First-principles data

Calculations on Sc3P2 (Pnma) with phonons alone in r²SCAN, at 300 K yield a mean free path of electrons at 300 K in r2SCAN, with any correction for spin-orbit coupling of 5.1 nm and a phonon-limited resistivity at 300 K in r2SCAN, with any correction for spin-orbit coupling of 66.59 μΩ cm.